First-principles data

LiScGeO4 (space group Pnma) by DFT-r2SCAN → modulus of the scandium nuclear quadrupole coupling e²Qq/h 15.5 MHz, highest nuclear quadrupole resonance frequency of scandium 3.23 MHz, principal component of the electric field gradient at the germanium site -6.62 ×10²¹ V/m², quadrupole asymmetry parameter for germanium 0.94, modulus of the germanium nuclear quadrupole coupling e²Qq/h 31.4 MHz, highest nuclear quadrupole resonance frequency of germanium 4.83 MHz
InCrO4F (space group C2/m) by DFT-r2SCAN → modulus of the chromium nuclear quadrupole coupling e²Qq/h 3.75 MHz, highest nuclear quadrupole resonance frequency of chromium 1.90 MHz, principal component of the electric field gradient at the fluorine site 8.03 ×10²¹ V/m², quadrupole asymmetry parameter for fluorine 0.88
Li2WSiN4 (space group I-4) by DFT-r2SCAN → modulus of the nitrogen nuclear quadrupole coupling e²Qq/h 0.663 MHz, highest nuclear quadrupole resonance frequency of nitrogen 0.566 MHz
tetragonal Nb2VRu5B2 (space group P4/mbm) by DFT-r2SCAN → modulus of the vanadium nuclear quadrupole coupling e²Qq/h 1.64 MHz, highest nuclear quadrupole resonance frequency of vanadium 0.351 MHz, principal component of the electric field gradient at the boron site -0.08 ×10²¹ V/m², quadrupole asymmetry parameter for boron 0.22, modulus of the boron nuclear quadrupole coupling e²Qq/h 0.083 MHz, highest nuclear quadrupole resonance frequency of boron 0.042 MHz
CsK2AgCl4 (space group Cmcm) by r²SCAN+rVV10 → modulus of the potassium nuclear quadrupole coupling e²Qq/h 0.985 MHz, highest nuclear quadrupole resonance frequency of potassium 0.499 MHz, principal component of the electric field gradient at the silver site -0.23 ×10²¹ V/m², quadrupole asymmetry parameter for silver 0.42
hexagonal Ca6CoN5 (space group P63/mcm) by DFT-r2SCAN → modulus of the cobalt nuclear quadrupole coupling e²Qq/h 136 MHz, highest nuclear quadrupole resonance frequency of cobalt 29.2 MHz
orthorhombic SrCaZnSbP (space group Cmc21) by r²SCAN+rVV10 → modulus of the calcium nuclear quadrupole coupling e²Qq/h 3.08 MHz, highest nuclear quadrupole resonance frequency of calcium 0.659 MHz, principal component of the electric field gradient at the zinc site 12.4 ×10²¹ V/m², quadrupole asymmetry parameter for zinc 0.28, modulus of the zinc nuclear quadrupole coupling e²Qq/h 36.6 MHz, highest nuclear quadrupole resonance frequency of zinc 10.8 MHz
tetragonal Zn3BeO4 (space group I-42m) by DFT-r2SCAN → modulus of the oxygen nuclear quadrupole coupling e²Qq/h 0.339 MHz, highest nuclear quadrupole resonance frequency of oxygen 0.091 MHz
orthorhombic Au2MnGe (space group Pmma) by DFT-r2SCAN → modulus of the germanium nuclear quadrupole coupling e²Qq/h 29.6 MHz, highest nuclear quadrupole resonance frequency of germanium 4.62 MHz
CaZnOS (space group Cmc21) by DFT-r2SCAN → modulus of the zinc nuclear quadrupole coupling e²Qq/h 17.1 MHz, highest nuclear quadrupole resonance frequency of zinc 4.93 MHz, principal component of the electric field gradient at the oxygen site 5.35 ×10²¹ V/m², quadrupole asymmetry parameter for oxygen 0.80, modulus of the oxygen nuclear quadrupole coupling e²Qq/h 3.31 MHz, highest nuclear quadrupole resonance frequency of oxygen 0.906 MHz
trigonal Hf2TiC3 (space group P-3m1) by DFT-r2SCAN → modulus of the titanium nuclear quadrupole coupling e²Qq/h 2.60 MHz, highest nuclear quadrupole resonance frequency of titanium 0.556 MHz
orthorhombic Na3Ca2NbO6 (space group Fddd) by DFT-r2SCAN → modulus of the niobium nuclear quadrupole coupling e²Qq/h 12.0 MHz, highest nuclear quadrupole resonance frequency of niobium 1.94 MHz